compound  space group  case  method  result
VGa  Cmcm  -  r2SCAN  density of states N(E) averaged over approximately E_F ± 0.2 eV 0.499 states/eV per atom; average band velocity magnitude at E_F 3.326 10⁵ m/s
FeIr4Zn2Sn  P4/mmm  -  PBEsol  density of states N(E) averaged over approximately E_F ± 0.2 eV 0.225 states/eV per atom; spin polarization near the Fermi level 27.18 %; highest spin magnetic moment among all atomic sites 3.171 μ_B; magneto-crystalline anisotropy energy per atom (positive values indicate an easy axis) -0.770 meV per atom; E_MCA/V (easy axis positive) -8.699 MJ/m³; orbital moment of the most magnetic element 0.084 μ_B
V4ZnAlC2  P-6m2  -  MS2  density of states N(E) averaged over approximately E_F ± 0.2 eV 0.603 states/eV per atom
Zr3PtPd2Al3  P-62m  (10-10) surface, 6.0 Å film  HSE06  density of states N(E) averaged over approximately E_F ± 0.2 eV 0.474 states/eV per atom
Ti2CrCoPt2Al2  Pmmm  uniaxially strained by +0.75% along [100]  PBEsol  density of states N(E) averaged over approximately E_F ± 0.2 eV 0.464 states/eV per atom; spin polarization near the Fermi level 9.84 %; highest spin magnetic moment among all atomic sites 0.669 μ_B; strain energy per atom 0.435 meV per atom; stress along the uniaxial loading direction (positive for tension) 1.513 GPa
MgPd4Zn2Ga  P4/mmm  -  PBEsol  density of states N(E) averaged over approximately E_F ± 0.2 eV 0.270 states/eV per atom; G_H 59.47 GPa; E_VRH 157.2 GPa; c11 211.8 GPa; c12 107.2 GPa; c13 128.1 GPa
LiScRhPt  F-43m  lattice parameters set to MgScRhPt values  OFR2  density of states N(E) averaged over approximately E_F ± 0.2 eV 0.338 states/eV per atom; average band velocity magnitude at E_F 7.711 10⁵ m/s
Nb3IrPt2  P4/mmm  (110) surface plane, 6.0 Å thick film  PBEsol  density of states N(E) averaged over approximately E_F ± 0.2 eV 0.965 states/eV per atom
Ni8N  Fm-3m  (111) surface, 16.4 Å film  PBEsol  density of states N(E) averaged over approximately E_F ± 0.2 eV 1.456 states/eV per atom; spin polarization near the Fermi level -45.58 %; highest spin magnetic moment among all atomic sites 0.715 μ_B
RuTi2O6  P312  -0.75% biaxial strain in the (0001) plane  r2SCAN  density of states N(E) averaged over approximately E_F ± 0.2 eV 0.289 states/eV per atom; spin polarization near the Fermi level -99.79 %; highest spin magnetic moment among all atomic sites 1.354 μ_B; strain energy per atom 1.434 meV per atom; mean biaxial stress (tension positive) -2.781 GPa
Hf2Mo3  R-3m  -  r2SCAN-L  density of states N(E) averaged over approximately E_F ± 0.2 eV 0.940 states/eV per atom
ScPtCuIn  F-43m  on the lattice of ScPtPdIn  r2SCAN  density of states N(E) averaged over approximately E_F ± 0.2 eV 0.493 states/eV per atom; average band velocity magnitude at E_F 5.963 10⁵ m/s; direction-averaged ω_p 5.267 eV; direction-averaged ρλ 11.28 10⁻¹⁶ Ω m²